Cs$_{3}$Pb$_{2}$Cl$_{7}$ (I4/mmm) by r²SCAN+rVV10 => E$_{hull}$ 25 meV/atom, atomisation energy per atom 3.37 eV/atom, ρ 3.97 g/cc, heat of formation with spin-orbit effects included -1.847 eV/atom